crystal  symmetry  case  method  result
GdZnAsO  P4/nmm  at 600 K  r²SCAN  median group velocity of heat-carrying phonons along the direction of highest thermal conductivity 1.9 km/s; median phonon lifetime (heat-carrying modes, κ_max direction) 3.6 ps
CrGeTe3  R-3  at 600 K  r²SCAN+rVV10  median group velocity v_g of the heat carriers in the most thermally resistive direction 1.1 km/s; median τ of heat-carrying phonons along the direction of lowest κ 36 ps
RbNaPb2As2  P3m1  at 300 K  r²SCAN+rVV10  median group velocity v_g of the heat carriers in the most thermally resistive direction 0.80 km/s; median τ of heat-carrying phonons along the direction of lowest κ 9.4 ps
CrBeCsSe3  Cmcm  evaluated at temperature T = 600 K  r²SCAN+rVV10  median group velocity v_g of the heat carriers in the most thermally resistive direction 1.6 km/s; median τ of heat-carrying phonons along the direction of lowest κ 9.5 ps
Ta3LaO9  Pnma  evaluated at temperature T = 300 K  r²SCAN  median group velocity of heat-carrying phonons along the direction of highest thermal conductivity 2.4 km/s